[r2SCAN+rVV10] orthorhombic CuNaRb4O3 in #71: magnetic moment = 0.00 μB/formula unit
[GGA-PBE] Cs4PbMnSe4 in I222: magnetic moment = 0.00 μB/formula unit
[r²SCAN] FeAuBi4 in P2/m (remark: another spin order may be lower): magnetic moment = 1.88 μB/formula unit
[DD-PBE0] rhombohedral CrRbSe2 in #166: magnetic moment = 3.0 μB/formula unit
[GGA-PBE] tetragonal Pb2Pt2Ac in #139: magnetic moment = 0.00 μB/formula unit
[r²SCAN] MgMn2Sb2 in P-3m1: magnetic moment = 0.00 μB/formula unit
[r2SCAN+rVV10] trigonal CaSr2H6 in #164: magnetic moment = 0.00 μB/formula unit
[GGA-PBEsol] FePt2Ag in P4/mmm (remark: other calculations of this phase find no net moment): magnetic moment = 3.48 μB/formula unit
[r²SCAN] Ca4Ga3Al3O13 in P-43n: magnetic moment = 0.00 μB/formula unit
[r²SCAN] cubic rubidium lead fluoride: magnetic moment = 0.00 μB/formula unit
[r²SCAN] hexagonal PdNiGe in #189: magnetic moment = 0.00 μB/formula unit
[r²SCAN] tetragonal Re3Si in #86: magnetic moment = 0.00 μB/formula unit
[r²SCAN] rhombohedral Ta8Ca2C9 in #166: magnetic moment = 0.00 μB/formula unit
[r2SCAN+rVV10] orthorhombic Cu5Co2 in #71 (remark: another spin order may be lower): magnetic moment = 3.79 μB/formula unit
[r²SCAN] monoclinic CuIrRh4 in #12: magnetic moment = 0.19 μB/formula unit
[r²SCAN] Ca3Ce2PuN6 in C2/m: magnetic moment = 4.00 μB/formula unit
[BEEF-vdW] W2VSnS8 in Imm2 (remark: another spin order may be lower): magnetic moment = 1.18 μB/formula unit
[r²SCAN] cubic Ga12PdCe4 in #229: magnetic moment = 0.00 μB/formula unit
[HSE] tetragonal IrCo7Ti8 in #139 (remark: another spin order may be lower): magnetic moment = 7.10 μB/formula unit
[r²SCAN] monoclinic OsSbTe in #14: magnetic moment = 0.00 μB/formula unit
[r²SCAN] orthorhombic GaIr3YSi in #51: magnetic moment = 0.00 μB/formula unit
[r²SCAN] monoclinic In3YO6 in #14: magnetic moment = 0.00 μB/formula unit
[r2SCAN+U] LiSrCoF6 in P21/c: magnetic moment = 0.00 μB/formula unit
[r2SCAN+U] rhombohedral Rh3NiNa3O8 in #166: magnetic moment = 0.00 μB/formula unit